First-principles data

AgSiP in R3m, no. 160 by DFT (r2SCAN) → rms displacement along one axis at 0 K (Ag) 0.057 Å, rms displacement along one axis at 0 K (Si) 0.049 Å, rms displacement along one axis at 0 K (P) 0.047 Å
Mg2Se3O8 in C2/c by DFT (r2SCAN) → rms displacement along one axis at 0 K (Mg) 0.053 Å, rms displacement along one axis at 0 K (Se) 0.041 Å, rms displacement along one axis at 0 K (O) 0.060 Å
alpha-W by DFT (r2SCAN) → rms displacement along one axis at 0 K (W) 0.025 Å
Ba₂La₂O₅ in Pnma, no. 62 by DFT (r2SCAN) → rms displacement along one axis at 0 K (Ba) 0.040 Å, rms displacement along one axis at 0 K (La) 0.036 Å, rms displacement along one axis at 0 K (O) 0.069 Å